Computed values

According to r2SCAN+rVV10, CdTe (Ima2) has a unit cell volume (Z = 20) of 1561 Å³.
According to r2SCAN-L, Rb2ZrCl6 (P-3m1) has a unit cell volume (9 atoms) of 252.3 Å³.
According to r2SCAN+rVV10, CsLa₂SbTe₂ (P-3m1) has a unit cell volume of 240.2 Å³ and a number of atoms in the cell of 6.
According to r2SCAN, Mn₂Pd₉Sc (P4/mmm) has a unit cell volume (12 atoms) of 181.9 Å³ and a volume per atom of 15.16 Å³.
According to HSE06, AuBaIn₃ (I4mm) has a unit cell volume of 279.8 Å³, a number of formula units Z of 2 and a volume per atom of 27.98 Å³.
At the PBEsol level, hexagonal Ni₂P shows a unit cell volume of 96.90 Å³ and a number of atoms in the cell of 9.
At the PBEsol level, CaN₂Zr (I4₁/amd) shows a unit cell volume (Z = 4) of 205.7 Å³.
At the TM level, AgBaBiCa (F-43m) shows a unit cell volume (Z = 4) of 504.0 Å³.
At the SevenNet-l3i5 (machine-learned potential) level, CoPt₂Rh (C2/m) shows a unit cell volume (8 atoms) of 115.6 Å³ and a volume per atom of 14.45 Å³.
According to PET-OMAD-S (machine-learned potential), In₄NP₃ (P-43m) has a unit cell volume of 180.8 Å³ and a number of formula units Z of 1.
According to LDA, CsK2Na2H5 (C2/m) has a unit cell volume (20 atoms) of 371.4 Å³.
According to PBE, bcc Au (remark: doubtful) has a unit cell volume (2 atoms) of 36.01 Å³.
According to r2SCAN+rVV10, AgSnTm (F-43m) has a unit cell volume (Z = 4) of 287.5 Å³.
According to r2SCAN, MoPdTa₂ (P4/mmm) has a unit cell volume of 66.35 Å³ and a number of formula units Z of 1.
At the r2SCAN level, Heusler Pd₂ScSn shows a unit cell volume (16 atoms) of 280.0 Å³.
According to PBEsol, F₆GeLi₂ (P-31m) has a unit cell volume (9 atoms) of 88.45 Å³ and a volume per atom of 9.828 Å³.
According to PBEsol, O₆Pb₂SnTi (R3m) has a unit cell volume (hexagonal axes) of 389.0 Å³ and a number of formula units Z of 3.
According to SevenNet-0 (machine-learned potential), Ge₂HfO₈Sn (Cmmm) has a unit cell volume (Z = 2) of 268.0 Å³.
At the PBEsol level, BaBeO₄Si (Cm) shows a unit cell volume of 190.5 Å³, a number of atoms in the cell of 14 and a volume per atom of 13.61 Å³.
At the r2SCAN level, AuBi₂Rh (P-3m1) shows a unit cell volume (4 atoms) of 93.80 Å³.
At the PBE level, Ba₂CaO₉Zr₃ (Amm2) shows a unit cell volume of 448.1 Å³, a number of atoms in the cell of 30 and a volume per atom of 14.94 Å³.
At the SevenNet-l3i5 (machine-learned potential) level, O₅Ta₂ (Pmmn) shows a unit cell volume (14 atoms) of 198.3 Å³.
At the SG4 level, rutile O₂W shows a unit cell volume (6 atoms) of 65.94 Å³ and a volume per atom of 10.99 Å³.
At the r2SCAN level, Fe3SnSi (Cm) shows a unit cell volume of 2576 Å³, a number of formula units Z of 32 and a volume per atom of 16.10 Å³.
According to SevenNet-l3i5 (machine-learned potential), FePt (R-3m) has a unit cell volume (hexagonal axes, Z = 3) of 85.91 Å³ and a volume per atom of 14.32 Å³.
At the SCAN level, CTa (P6₃/mmc) shows a unit cell volume of 51.59 Å³ and a number of formula units Z of 2.
At the r2SCAN level, Co₂NbSi₂ (I4/mmm) shows a unit cell volume (Z = 2) of 125.7 Å³.
According to r2SCAN, AgAu₂Sn (P4/mmm) has a unit cell volume (Z = 1) of 77.38 Å³ and a volume per atom of 19.34 Å³.
At the r2SCAN level, Mo₃O₁₂W (Cm) shows a unit cell volume of 415.0 Å³, a number of atoms in the cell of 32 and a volume per atom of 12.97 Å³.
At the r2SCAN level, C₃PbSi₃Sn (Pm) shows a unit cell volume of 128.1 Å³ and a number of atoms in the cell of 8.
According to r2SCAN, HfB2O5 (P21/c) has a unit cell volume of 270.7 Å³ and a number of atoms in the cell of 32.
According to r2SCAN, LaY3Mn4Si4 (P4mm) has a unit cell volume (Z = 1) of 240.7 Å³ and a volume per atom of 20.06 Å³.